Calculated properties

Crystal, Functional, Remark, Valence band lineup (CuBr measured from ZnS) [eV], Conduction band lineup (CuBr measured from ZnS) [eV]
"CuBr (100) on a cubic ZnS (100) substrate, lattice match 2", r2SCAN+rVV10 with HSE06 band edges, not checked against measurements, 1.23, 0.01